DFT results

We ran r²SCAN+rVV10 on CeSe2S (P21/m) and found that its Cv (T = 50 K) is 37.2 J/(mol K), its Cv (T = 100 K) is 68.0 J/(mol K), its Cv (T = 200 K) is 88.8 J/(mol K), its Cv (T = 298 K) is 94.4 J/(mol K), its Cv (T = 600 K) is 98.4 J/(mol K) and its Cv (T = 1000 K) is 99.2 J/(mol K).
We ran r²SCAN, harmonic on Hg$_3$BeS$_4$ (I$\bar{4}$2m) (element: Hg) and found that its r2SCAN first phonon gap ω$_{top}$/ω$_{bottom}$ (no gap = 1) is 1.73, its zero-point vibrational energy (ZPVE) from the r2SCAN meta-GGA is 37.6 meV atom⁻¹, its vib. entropy (298 K, r2SCAN) is 295.2 J/(mol K), its Hg phonon band center from r2SCAN is 56 cm⁻¹, its Hg-sublattice mean force constant at the r2SCAN level is 68 N/m and its single-axis r.m.s. atomic displacement √⟨u²⟩ of Hg at T = 0 K (r2SCAN meta-GGA) is 0.0463 Å.
We ran DFT (r2SCAN) on YbRu$_3$B$_2$ (P6/mmm) and found that its hull distance is 0.0 meV atom⁻¹, its cohesive energy of the solid is 5.97 eV per atom, its N(E$_F$) is 0.98 per eV per atom, its band value of the electronic specific heat coefficient is 13.86 mJ/(mol K²), its volumetric mass density is 10.64 g/cm³ and its formation enthalpy with spin-orbit coupling is -0.434 eV per atom.
When KHSeO3 (P-1) is calculated with DFT (r2SCAN), the Cv (T = 50 K) is 33.0 J/(mol K), the Cv (T = 100 K) is 61.8 J/(mol K), the Cv (T = 200 K) is 89.4 J/(mol K), the Cv (T = 298 K) is 105.0 J/(mol K), the Cv (T = 600 K) is 127.8 J/(mol K) and the Cv (T = 1000 K) is 137.4 J/(mol K).
When IrCuGe4 (I4/mcm) is calculated with DFT (r2SCAN), the hull distance is 111 meV atom⁻¹, the cohesive energy of the solid is 4.45 eV per atom, the N(E$_F$) is 0.14 per eV per atom, the band value of the electronic specific heat coefficient is 1.98 mJ/(mol K²), the volumetric mass density is 9.53 g/cm³ and the formation enthalpy with spin-orbit coupling is -0.018 eV per atom.
We ran DFT (r2SCAN) on PdAl$_7$ (Cmcm) and found that its hull distance is 80 meV atom⁻¹, its cohesive energy of the solid is 3.83 eV per atom, its N(E$_F$) is 0.33 per eV per atom, its band value of the electronic specific heat coefficient is 6.32 mJ/(mol K²) and its volumetric mass density is 3.92 g/cm³.
We ran PBEsol+DMFT on MgZr$_2$Mo (P4/mmm) and found that its electronic specific heat coefficient is 8.680 mJ/(mol K²).
When YSc$_2$RhIn$_3$Ge$_2$ (Amm2) is calculated with DFT (r2SCAN), the hull distance is 51 meV atom⁻¹, the cohesive energy of the solid is 4.35 eV per atom, the N(E$_F$) is 0.29 per eV per atom, the band value of the electronic specific heat coefficient is 6.21 mJ/(mol K²) and the volumetric mass density is 6.94 g/cm³.